DFT results

[r²SCAN+rVV10] Nb5Si3(110) [I4/mcm]/InP(110) [F-43m] interface (remark: this method failed a lab check: work of separation): ideal work of separation (W_sep) = 2.52 J/m2
[r²SCAN+rVV10] Ti3InN(111) [Pm-3m]/GeSb2Te4(0001) [R-3m] interface (remark: this method failed a lab check: work of separation): ideal work of separation (W_sep) = 2.18 J/m2
[r²SCAN+rVV10] NiSi2(111) [Fm-3m]/HoRh(110) [Pm-3m] interface: ideal work of separation (W_sep) = 3.08 J/m2, shortest film–substrate distance = 2.31 Å, contact potential difference = 0.972 eV
[r²SCAN+rVV10] WSe2(0001) [P6_3/mmc]/Cu2ZnSiTe4(110) [I-42m] interface: ideal work of separation (W_sep) = 0.22 J/m2, shortest film–substrate distance = 2.48 Å, interface dipole Δ = -0.57 eV
[r²SCAN+rVV10] Na2O(110) (antifluorite type) with a Zn(0001) overlayer (remark: this method failed its lab check): separation work = 1.06 J/m2, work of adhesion (capped at twice the metal surface energy) = 1.06 J/m2, wetting angle = 34 degrees
[r²SCAN+rVV10] InSe(0001) [P6_3/mmc]/CaGeN2(110) [I-42d] interface: ideal work of separation (W_sep) = 0.357 J/m2, shortest film–substrate distance = 3.07 Å, interface dipole Δ = 0.237 eV
[r²SCAN+rVV10] Pb(111) [Fm-3m]/InSe(0001) [P-6m2] interface (remark: this method failed a lab check: work of separation): ideal work of separation (W_sep) = 0.386 J/m2
[r²SCAN+rVV10] N-terminated TaN(11−21) (ε-TaN structure) with a Ni(001) overlayer: separation work = 3.41 J/m2, work of adhesion (capped at twice the metal surface energy) = 3.41 J/m2, wetting angle = 80.2 degrees, interfacial separation = 1.42 Å
[r²SCAN+rVV10] NbB(010) [Cmcm]/HfO2(11-1) [P2_1/c] interface (remark: this method failed a lab check: work of separation): ideal work of separation (W_sep) = 2.39 J/m2
[r²SCAN+rVV10] MgF2(110) (rutile type) with an Au(111) overlayer (remark: this method failed a lab check: a work of adhesion's change between two substrates): separation work = 0.440 J/m2, work of adhesion (capped at twice the metal surface energy) = 0.442 J/m2, wetting angle = 130 degrees
[r²SCAN+rVV10] GeTe(100) [Fm-3m]/RbAgO(110) [I4/mmm] interface: ideal work of separation (W_sep) = 0.39 J/m2, shortest film–substrate distance = 2.62 Å, interface dipole Δ = 1.35 eV
[r²SCAN+rVV10] SmSI(0001) [R-3m]/In4Te3(100) [Pnnm] interface: ideal work of separation (W_sep) = 0.254 J/m2, shortest film–substrate distance = 3.31 Å, interface dipole Δ = -0.307 eV
[r²SCAN+rVV10] Hf3AlN(001) [Cmcm]/Nb(110) [Im-3m] interface: ideal work of separation (W_sep) = 3.68 J/m2, shortest film–substrate distance = 2.63 Å, contact potential difference = -0.748 eV
[r²SCAN+rVV10] MoO3(100) [Pnma]/GaN(11-20) [P6_3mc] interface: ideal work of separation (W_sep) = 0.95 J/m2, shortest film–substrate distance = 1.96 Å, interface dipole Δ = 1.02 eV
[r²SCAN+rVV10] Al(111) [Fm-3m]/HfSe2(0001) [P-3m1] interface (remark: this method failed a lab check: work of separation): ideal work of separation (W_sep) = 0.45 J/m2
[r²SCAN+rVV10] Fm-3m Ag(100) on Fm-3m KH(100), fit 2 (remark: this method failed a lab check: work of separation): ideal work of separation (W_sep) = 0.508 J/m2
[r²SCAN+rVV10] Ir(111) [Fm-3m]/TaSi2(0001) [P6_422] interface: ideal work of separation (W_sep) = 5.99 J/m2, shortest film–substrate distance = 2.35 Å, contact potential difference = 1.34 eV
[r²SCAN+rVV10] P63/mmc Nb2GaC(0001) on P63mc CdS(0001)A (remark: this method failed a lab check: work of separation): ideal work of separation (W_sep) = 3.10 J/m2
[r²SCAN+rVV10] Al(100) [Fm-3m]/AlInP2(001) [P-4m2] [zincblende (100)] interface, lattice match 4 (remark: this method failed a lab check: work of separation): ideal work of separation (W_sep) = 1.19 J/m2
[r²SCAN+rVV10] P4/nmm PbBrF(001) on F-43m BeTe(110): ideal work of separation (W_sep) = 0.158 J/m2, shortest film–substrate distance = 3.72 Å, interface dipole Δ = 0.0295 eV
[r²SCAN+rVV10] NiAl(110) on Ti-ended Ti3AlC2(0001) (312 MAX structure): separation work = 4.10 J/m2, work of adhesion (capped at twice the metal surface energy) = 4.00 J/m2, wetting angle = 0 degrees, interfacial separation = 2.31 Å
[r²SCAN+rVV10] YTaO4(001) [P2/c]/ScAl3N4(010) [Cm] [wurtzite (11-20)] interface: ideal work of separation (W_sep) = 2.86 J/m2, shortest film–substrate distance = 1.80 Å, interface dipole Δ = 1.82 eV
[r²SCAN+rVV10] bilayer V2NiSe4 (remark: this method failed a lab check: work of separation): work of adhesion (Wad) = 0.371 J/m2
[r²SCAN+rVV10] BaB2O4(11-20) [R3c]/Sb2Te2Se(0001) [R-3m] interface: ideal work of separation (W_sep) = 0.333 J/m2, shortest film–substrate distance = 2.66 Å, interface dipole Δ = -0.629 eV
[r²SCAN+rVV10] SnO2(100) [P4_2/mnm]/ZnS(110) [F-43m] interface: ideal work of separation (W_sep) = 0.435 J/m2, shortest film–substrate distance = 1.93 Å, interface dipole Δ = 0.529 eV
[r²SCAN+rVV10] Hf-terminated SrHfO3(101) (orthorhombic perovskite type) with a V(110) overlayer (remark: this method failed a lab check: a work of adhesion's change between two substrates): separation work = 2.03 J/m2, work of adhesion (capped at twice the metal surface energy) = 2.03 J/m2, wetting angle = 108 degrees
[r²SCAN+rVV10] NiTe2(0001) [P-3m1]/GeSb2Te4(0001) [R-3m] interface, lattice match 2 (remark: this method failed a lab check: work of separation): ideal work of separation (W_sep) = 0.308 J/m2
[r²SCAN+rVV10] P-31m Ta2N(0001) on Fm-3m Rh(111): ideal work of separation (W_sep) = 6.60 J/m2, shortest film–substrate distance = 2.42 Å, contact potential difference = -0.343 eV
[r²SCAN+rVV10] Nb5Se4(100) [I4/m]/BeSiN2(010) [Pna2_1] interface (remark: this method failed a lab check: work of separation): ideal work of separation (W_sep) = 0.63 J/m2
[r²SCAN+rVV10] Bi2O2Se(112) [I4/mmm]/InVO4(010) [Cmcm] interface: ideal work of separation (W_sep) = 1.05 J/m2, shortest film–substrate distance = 2.21 Å, interface dipole Δ = -2.08 eV
[r²SCAN+rVV10] P4/mmm MnGa(001) on P-4m2 CdZnTe2(001) [zincblende (100)] (remark: this method failed a lab check: work of separation): ideal work of separation (W_sep) = 1.35 J/m2
[r²SCAN+rVV10] Sr3V2O8(01-12) [R-3m]/CdZnTe2(100) [P-4m2] [zincblende (110)] interface: ideal work of separation (W_sep) = 0.496 J/m2, shortest film–substrate distance = 1.94 Å, interface dipole Δ = -0.988 eV